First-principles data

r2SCAN meta-GGA gives Mn8Si2B3 (Pmmn) a B0 of 153 GPa.

r2SCAN meta-GGA gives rhombohedral NbCsF6 (R-3, no. 148) a B0 of 14 GPa.

r2SCAN meta-GGA predicts that Ba4CeIr2O12 (R-3m) has a B0 of 108 GPa.

r2SCAN+U predicts that triclinic Fe2Bi2Sr3BaO12 (P1, no. 1) has a B0 of 144 GPa.

GGA-PBEsol gives hexagonal SnSc4O2Se (P-6m2, no. 187) a B0 of 119 GPa.

r2SCAN+rVV10 predicts that PbTiO3 (C2/m) has a B0 of 89 GPa. Measurements on PbTiO3 (P4mm) find a bulk modulus of 81.56 GPa.

PET-OMat-S (machine-learned potential) gives orthorhombic CuCsS (Cmcm, no. 63) a B0 of 16 GPa.

r2SCAN meta-GGA gives tetragonal AuIrTi2 (P4/mmm, no. 123) a B0 of 186 GPa.